Simulation summary

Q: What does r2SCAN meta-GGA give for Cr4CP3 [C2] (under an applied pressure of 12 GPa)?
A: The density of states within about 0.4 eV of the Fermi level is 0.566 states/eV per atom.

Task: estimate the HSE06 hybrid DFT result for MgHg2SSe2 [Immm].
Answer: volume 22 Å³/atom

Task: estimate the r2SCAN+rVV10 result for Ba4S3 [R-3m].
Answer: states at the Fermi level per eV per atom of its element (Ba 5d) 0.42 and states at the Fermi level per eV per atom of its element (S 3p) 0.020

Q: What does r2SCAN+rVV10 give for C11H14N3O5P [P-1]?
A: The mean Bader basin volume (C) is 9.5 Å³, the mean Bader basin volume (H) is 5.7 Å³, the mean Bader basin volume (P) is 3.7 Å³, the mean Bader basin volume (O) is 16.0 Å³ and the mean Bader basin volume (N) is 14.9 Å³.

Q: What does r2SCAN meta-GGA give for ZrNbFe4 [F-43m]?
A: The energy of formation is -0.1 eV/atom.

Task: estimate the r2SCAN+U result for CsUCl5 [C2/c].
Answer: net moment 0.0 μB/atom

Task: estimate the r2SCAN + SOC result for fcc Pd.
Answer: orbital moments (spins along a, Pd) 0.059 μB

Task: estimate the r2SCAN meta-GGA result for W2MoCo3 [Pmm2] (under biaxial strain of +1.2% in the (010) plane).
Answer: volume 13 Å³/atom

Q: What does r2SCAN meta-GGA give for CaLaMg4Pt2 [Amm2]?
A: The energy of formation is -0.7 eV/atom.

Task: estimate the HSE06 + SOC result for valence-band holes in Cd2OS [Cm].
Answer: Seebeck coefficient at 600 K (doping 1e+18 per cm³) 680 μV/K, Seebeck coefficient at 600 K (doping 1e+19 per cm³) 482 μV/K, Seebeck coefficient at 600 K (doping 1e+20 per cm³) 284 μV/K and Seebeck coefficient at 600 K (doping 1e+21 per cm³) 93 μV/K

Task: estimate the r2SCAN+rVV10 result for C6H10Cu2N20 [P21/c].
Answer: electron mass (along b) 8.4 m_e

Q: What does PET-OMat-S (machine-learned potential) give for YInGa2N4 [P3m1]?
A: The lowest optical phonon at the zone centre (negative if imaginary) is 61.16 cm⁻¹, the mean lattice thermal conductivity at 300 K is 23.06 W/(m K), the lattice thermal conductivity across the c axis at 300 K is 27.92 W/(m K), the lattice thermal conductivity along the c axis at 300 K is 13.34 W/(m K) and the mean lattice thermal conductivity at 300 K with a single isotope of each element is 23.52 W/(m K).